DFT results

crystal & symmetry & method & result \\
\hline
monoclinic LaSnSe$_{3}$ & P2$_{1}$/c, no. 14 & r2SCAN+rVV10 & volume of the unit cell (20 atoms) 569.2 Å³; volume per atom 28.46 Å³ \\
trigonal CoIr$_{2}$ & P$\bar{3}$m1, no. 164 & r2SCAN & cell volume V (3 atoms) 39.84 Å³ \\